Task: estimate the r²SCAN+rVV10 with HSE06 band edges result for a Sn-on-Zn antisite defect (Sn_Zn) in chalcopyrite ZnSnSb2 (remark: further charges may be stable).
Answer: unpaired electron number in the q = +2 state 0.00 and unpaired electron number in the q = +1 state 1